Computed values

Crystal, Symmetry, Theory, Formation energy per atom [eV atom⁻¹]
PbZr2B, "R-3m, rhombohedral", r²SCAN+rVV10, -0.61